{"formula": "ordered Mg0.5Zn0.5O", "sg": "P3m1, #156", "xc": "r2SCAN", "unit cell volume [Å³]": 47.22, "number of atoms in the cell": 4}